DFT results

crystal  symmetry  case  theory  remark  result
LiAsSe2  Cc  electrons  HSE06+SOC  -  600 K Seebeck coefficient when doped to 1e+18 carriers per cubic centimeter -583 μV/K; 600 K Seebeck coefficient when doped to 1e+19 carriers per cubic centimeter -386 μV/K; 600 K Seebeck coefficient when doped to 1e+20 carriers per cubic centimeter -193 μV/K; 600 K Seebeck coefficient when doped to 1e+21 carriers per cubic centimeter -58 μV/K
BeZnSi2P4  I-4  -  HSE06+SOC  -  undoped a-axis Seebeck coefficient at 900 K -148 μV/K; Seebeck coefficient S_c of the undoped material at 900 K -152 μV/K
monoclinic Na3Cu2FeO6  C2/m  -  r²SCAN+U  -  largest site-resolved magnetic moment 3.86 μ_B; saturation magnetisation μ_0M_s 0.00 T; lowest energy among non-FM spin configurations, referenced to FM -7 meV per magnetic atom
hexagonal Ba4Mg2RhCu  P-6m2  -  r²SCAN+rVV10  -  elastic tensor component C11 24.2 GPa; elastic tensor component C12 23.3 GPa; elastic tensor component C13 7.4 GPa; elastic tensor component C33 19.5 GPa; elastic tensor component C44 3.2 GPa
trigonal TiSnSe4  P-3m1  point defect Sb(Ti), site fraction 1/6  PET-OMat-S+D3(BJ) (machine-learned potential)  -  substitution energy 2.58 eV
Bi4Ti3O12  Aea2  electrons  r²SCAN+SOC  -  600 K Seebeck coefficient when doped to 1e+18 carriers per cubic centimeter -606 μV/K; 600 K Seebeck coefficient when doped to 1e+19 carriers per cubic centimeter -409 μV/K; 600 K Seebeck coefficient when doped to 1e+20 carriers per cubic centimeter -220 μV/K; 600 K Seebeck coefficient when doped to 1e+21 carriers per cubic centimeter -87 μV/K
melt-quenched amorphous (SiO2)0.61(MgO)0.39  -  -  r2SCAN meta-GGA  a learned potential made the glass  theoretical E_g including tail states 4.481 eV
Ca4In3Ge  P4/mmm  -  r2SCAN meta-GGA  -  bulk modulus 40 GPa
orthorhombic LiLa4CuO8  Cmmm  -  r2SCAN meta-GGA  -  mean Li Bader volume 2.6 Å³; mean La Bader volume 17.6 Å³; mean Cu Bader volume 7.5 Å³; mean O Bader volume 12.8 Å³
paraelectric K2SeO4  -  -  r2SCAN meta-GGA  -  K 3p electron count per atom (filled states) 6.0; occupied K 3p band center relative to the valence band maximum -10.97 eV; Se 4p electron count per atom (filled states) 1.4; occupied Se 4p band center relative to the valence band maximum -4.79 eV; O 2p electron count per atom (filled states) 5.0; occupied O 2p band center relative to the valence band maximum -1.71 eV
triclinic C12H22O4Pb  P-1  -  r²SCAN+rVV10  -  B/G 2.08; longitudinal sound velocity 3.23 km s⁻¹; shear sound velocity 1.75 km s⁻¹; mean acoustic wave velocity 1.95 km s⁻¹; θ_Debye 284 K; minimum lattice thermal conductivity κ_min 0.90 W/m-K
orthorhombic LaCuO3  Ama2  -  r2SCAN meta-GGA  -  pressure shift rate of the highest-frequency vibrational mode 5.3 cm-1/GPa; −d ln ω_max/d ln V 0.98; lowest Grüneisen parameter among modes from 50 cm-1 upward 0.65; bulk modulus (K) 123 GPa
InSnTe  R-3m  sheet, 1 layer  HSEsol  -  CBM depth below vacuum 4.30 eV
monoclinic SnTeS4  P2/m  -  r²SCAN+D3(BJ)  -  bulk modulus 33 GPa
tetragonal Y2ScMg3  P4/mmm  -  r2SCAN meta-GGA  -  net magnetic moment μ 0.03 Bohr magnetons per atom
trigonal LaYCu2Ga2  P-3m1  -  r2SCAN meta-GGA  -  La-5d N(E_F) per eV per La atom 0.90; La-4f N(E_F) per eV per La atom 0.094; Y-4d N(E_F) per eV per Y atom 0.61; Cu-3d N(E_F) per eV per Cu atom 0.14; Ga-4s N(E_F) per eV per Ga atom 0.015; Ga-4p N(E_F) per eV per Ga atom 0.70
rhombohedral Sc4IrPt2Zn  R-3m  -  PET-OMAD-S (machine-learned potential)  -  VRH shear modulus G 45.55 GPa; Hill-averaged Young's modulus 122.2 GPa; elastic constant C11 209.3 GPa; elastic constant C12 97.82 GPa; elastic constant C13 78.89 GPa; elastic constant C33 225.8 GPa
monoclinic V3(P2O7)2  P21/c  -  r²SCAN+U  -  V-3d N(E_F) per eV per V atom 2.92; P-3p N(E_F) per eV per P atom 0.036; O-2p N(E_F) per eV per O atom 0.078
ZrSnS4  P-4m2  -2% uniaxial strain along [001]  HSE06 hybrid DFT  -  mean transverse strain ε_trans 0.601 %
rhombohedral Cs2ScTe3O12  R-3m  -  r2SCAN meta-GGA  -  intraband plasma frequency 1.03 eV; r.m.s. Fermi speed 1.39 ×10⁵ m/s; ρ_0 × λ 66.8 ×10⁻¹⁶ Ω m²; minimum plasma frequency 0.73 eV; largest principal value of ω_p 1.45 eV; ρ × λ (best axis) 36.4 ×10⁻¹⁶ Ω m²
K2HgGeBr6  R3  -  r²SCAN+rVV10  -  energy above hull (E_hull) 48 meV per atom; E_coh per atom 2.66 eV/atom; density 4.34 g/cc; energy of formation including the spin-orbit interaction -1.103 eV/atom
SmOBr  P4/nmm  -  HSE06 hybrid DFT  4f levels left out  theoretical bandgap 5.59 eV
tetragonal MgCoCr4O8  I-4m2  -  r²SCAN+U  -  vibrational free energy at 50 K 77 meV per atom; vibrational free energy at 100 K 76 meV per atom; vibrational free energy at 200 K 71 meV per atom; vibrational free energy at 298 K 60 meV per atom; vibrational free energy at 600 K -9 meV per atom; vibrational free energy at 1000 K -155 meV per atom
monoclinic Nd2Ti4O11  C2/c  -  r2SCAN meta-GGA  -  distance between the nearest titanium and oxygen atoms 1.75 Å; distance between the nearest neodymium and oxygen atoms 2.37 Å
tetragonal MgPt4Ge2  P42/mnm  -  r2SCAN meta-GGA  -  real part of the dielectric function at 633 nm -1.1; ε_2 at 633 nm 20
orthorhombic SrMgPtZn2  Imm2  -  r2SCAN meta-GGA  metallic, and in good metals electrons carry most of the heat  B/G 2.51; longitudinal sound velocity 3.61 km s⁻¹; shear sound velocity 1.84 km s⁻¹; mean acoustic wave velocity 2.06 km s⁻¹; θ_Debye 222 K; minimum lattice thermal conductivity κ_min 0.53 W/m-K
BiIn3Se2  I4/mmm  face: (1 1 0)  r2SCAN meta-GGA  on (110)  r2SCAN-calculated potential of zero charge (PZC) -0.55 V; EDL capacitance computed with the r2SCAN functional 12.5 μF/cm²
tetragonal Cu2Au4Ga  I4/mmm  -  r2SCAN meta-GGA  -  bulk modulus 134 GPa
tetragonal Ba3O2  I41md  (110) slab, thickness t = 10.9 Å  r2SCAN meta-GGA  -  surface energy per unit area 0.26 J m-2
orthorhombic Zn2GaO2N  Cmc21  point defect Mg(Ga), in equilibrium with the competing phases the host would decompose into  r²SCAN with HSE06 band edges  -  formation energy at the VBM for charge state 0 2.98 eV; formation energy at the VBM for charge state -1 4.15 eV
trigonal CoPtAsO6  P-31c  -  r²SCAN+U  -  saturation magnetisation μ_0M_s 0.50 T; spin polarization P at the Fermi energy -96 %
tetragonal LiIr2O6  P42/mnm  double counting: following, bands: pbesol, kelvin: 600  PBEsol+DMFT at 600 K  -  percentage of magnetic-ion-derived states at the poorer edge of the DMFT gap E_g, reported as 0 if E_g is zero or set by a wide band 0.00 %